First-principles data

Sc3NiGa3Ge2 (P-62m) | DFT-PBEsol | density of states within about 0.2 eV of the Fermi level 0.530 states/eV per atom | shear modulus (Hill average) 58.91 GPa | Young's modulus (Hill average) 148.2 GPa | elastic constant C11 157.8 GPa | elastic constant C12 79.24 GPa | elastic constant C13 63.82 GPa
Ru2NiAl3 (P-3m1) | optB88-vdW | density of states within about 0.2 eV of the Fermi level 0.240 states/eV per atom
Ta4Ru3 (P6/mmm) | DFT-PBEsol | density of states within about 0.2 eV of the Fermi level 1.470 states/eV per atom | shear modulus (Hill average) 87.60 GPa | Young's modulus (Hill average) 236.4 GPa | elastic constant C11 417.0 GPa | elastic constant C12 218.7 GPa | elastic constant C13 156.4 GPa
Ru2CoNiAl4 (P4mm) | LAK | density of states within about 0.2 eV of the Fermi level 0.473 states/eV per atom
HfNb3N2 (P4mm), in the HfW3N2 lattice | DFT-HSE06 | density of states within about 0.2 eV of the Fermi level 0.475 states/eV per atom
RhCu (Amm2) | DFT-r2SCAN | density of states within about 0.2 eV of the Fermi level 1.284 states/eV per atom | Drude plasma energy (mean over directions) 3.413 eV | resistivity times mean free path, ρλ (mean over directions) 10.64 10⁻¹⁶ Ω m²
Ni2CuAl (I4/mmm), +1% biaxial strain parallel to (001), zero out-of-plane strain | DFT-HSE06 | density of states within about 0.2 eV of the Fermi level 0.215 states/eV per atom | mean Fermi velocity 10.17 10⁵ m/s | energy relative to the unstrained cell 2.618 meV/atom | mean in-plane stress, positive in tension 3.510 GPa
PbZnSe2, sheet, two layers, turned 180°, Se over Se | r2SCAN+rVV10 | density of states within about 0.2 eV of the Fermi level 0.335 states/eV per atom | binding energy of the two layers 0.459 J/m²
orthorhombic OsB2, -1% equibiaxial strain in (001) | AM05 | density of states within about 0.2 eV of the Fermi level 0.199 states/eV per atom | energy relative to the unstrained cell 4.190 meV/atom | mean in-plane stress, positive in tension -7.427 GPa
Hg4Ag5 (I4/mmm) | OFR2 | density of states within about 0.2 eV of the Fermi level 0.287 states/eV per atom
Ca2Ir4InGe3 (P-4m2) | DFT-PBEsol | density of states within about 0.2 eV of the Fermi level 0.440 states/eV per atom | shear modulus (Hill average) 40.68 GPa | Young's modulus (Hill average) 111.4 GPa | elastic constant C11 183.6 GPa | elastic constant C12 107.7 GPa | elastic constant C13 123.1 GPa
Ba2LaPdO6 (Fm-3m) | DFT-PBEsol | density of states within about 0.2 eV of the Fermi level 0.815 states/eV per atom | shear modulus (Hill average) 44.06 GPa | Young's modulus (Hill average) 118.9 GPa | elastic constant C11 260.9 GPa | elastic constant C12 66.22 GPa | elastic constant C44 24.24 GPa